{"compound": "ScSeBr", "space_group": "Pmmn", "method": "derived from a calculation of effective masses (r2SCAN on HSE06+D3's structure, without spin-orbit coupling)", "mean hole mass within the layers in r2SCAN [mₑ]": 0.39}